Computed values

compound, symmetry, theory, remark, result
CdSc3C, Pm-3m, GGA-PBEsol, -, unit cell volume 91.82 Å³; number of atoms in the cell 5
LaO, Fm-3m, r²SCAN, -, unit cell volume 136.0 Å³; number of formula units Z 4
Nb2O5, P2/m, MACE-MPA-0+D3(BJ) (machine-learned potential), doubtful, unit cell volume 100.2 Å³; number of formula units Z 1
YH2Br, R-3m, r2SCAN+rVV10, -, "unit cell volume (hexagonal axes, 24 atoms) 374.2 Å³"
Cu3Sn, I4/mmm, OFR2, -, unit cell volume 110.5 Å³; number of formula units Z 2
Y6AlGaN2, Fm-3m, r²SCAN, -, unit cell volume 859.0 Å³; number of atoms in the cell 40
KBe4SiAs2, P4/mmm, r²SCAN, -, unit cell volume (8 atoms) 134.3 Å³; volume per atom 16.79 Å³
Ti2TaPd3Ge3, Amm2, r²SCAN, -, unit cell volume 281.4 Å³; number of formula units Z 2; volume per atom 15.63 Å³
Mg2HfZrO6, Fm-3m, r²SCAN, -, unit cell volume (40 atoms) 538.6 Å³; volume per atom 13.46 Å³
Li3SrMnN3, R-3, r²SCAN, -, unit cell volume (hexagonal axes) 557.3 Å³; number of atoms in the cell 48
L10 FePt, P4/mmm, SCAN, -, unit cell volume (2 atoms) 26.93 Å³
Sr2RuZnO6, I4/m, GGA-PBEsol, -, unit cell volume 241.0 Å³; number of formula units Z 2; volume per atom 12.05 Å³
ScNbO4, P-4m2, SevenNet-0 (machine-learned potential), -, unit cell volume (Z = 1) 64.43 Å³
ScAlCO, P63mc, r²SCAN, -, unit cell volume (Z = 2) 92.80 Å³
Hf2Sn3S10, P-3m1, LDA, -, unit cell volume (15 atoms) 315.6 Å³; volume per atom 21.04 Å³
SiO2, Ama2, GGA-PBEsol, -, unit cell volume (24 atoms) 372.3 Å³
Ga2ScAlO6, P1, MACE-MPA-0 (machine-learned potential), -, unit cell volume (Z = 2) 223.5 Å³
Rb2HgBr4, P21, r2SCAN+rVV10, -, unit cell volume (Z = 2) 513.4 Å³; volume per atom 36.67 Å³
FrCu3S2, P-3m1, r²SCAN, -, unit cell volume 170.1 Å³; number of formula units Z 1
In4Al2AsSb5, P3m1, r²SCAN, -, unit cell volume (12 atoms) 385.1 Å³; volume per atom 32.09 Å³
Nb2IrCo3, R-3m, GGA-PBEsol, -, unit cell volume (hexagonal axes) 235.6 Å³; number of formula units Z 3; volume per atom 13.09 Å³
CaSe3, Pc, PET-OMAD-S (machine-learned potential), -, unit cell volume (8 atoms) 197.4 Å³
Nb2VC2, P4/mbm, GGA-PBEsol, -, unit cell volume 109.0 Å³; number of atoms in the cell 10
AgFeMo2O8, C2/c, r2SCAN+U, -, unit cell volume (48 atoms) 712.3 Å³; volume per atom 14.84 Å³